Simulation summary

[r2SCAN+rVV10 with HSE06 band edges] Cs1 Cu1 S4 (P2_12_12_1), point defect Cl_S, site 4a: 0.18 0.9 0.1: unpaired electrons (charge +1) = 0.00, unpaired electrons (charge 0) = 1, unpaired electrons (charge -1) = 0.00
[DFT (r2SCAN)] La3Al (Pm-3m): phonon-limited resistivity at 300 K = 160 μΩ cm
[DFT (r2SCAN)] Al2 Cu9 Ga1 (P4/mmm): reflectance (450 nm) = 52 %, reflectance (550 nm) = 49 %, reflectance (633 nm) = 74 %, reflectance (650 nm) = 80 %
[r2SCAN+rVV10] ordered Ba0.5Sr0.5Te0.5Se0.5 (R3m): gap slope with pressure = -59.6 meV/GPa, theoretical gap slope with log volume = 2.29 eV, theoretical least direct gap slope with log volume = 1.93 eV, hydrostatic bulk modulus = 38.4 GPa
[r2SCAN+rVV10] In1 La5 S4 (I4/m): resistivity times mean free path along worst axis = 33.8 ×10⁻¹⁶ Ω m²
[hybrid DFT (HSE06)] C28H40Cl4N2Nb (P1): sizes of the largest moments within atomic spheres (Nb) = 0.31 μB
[r2SCAN+SOC] Cd1 La3 Zn1 (Cmcm): density of states within about 0.4 eV of the Fermi level = 1.068 states/eV per atom, energy of mixing from La3Zn2 and La3Cd2 in the I4/mmm structure = 17.60 meV/atom
[r2SCAN with HSE06's shift] amorphous 88.3ZnO-11.7Al2O3 (mol%) (remark: a learned potential made the glass): refractive index at 633 nm = 1.930